First-principles data

Formula & Symmetry & Functional & Result \\
\hline
InAl$_4$P$_4$N & R3m & DFT (PBEsol) & unit cell volume (hexagonal axes) 577.0 Å³; number of atoms in the cell 30 \\
Y2LuF3Br6 & C2/m & HSE06+D3(BJ) & unit cell volume (24 atoms) 654.7 Å³ \\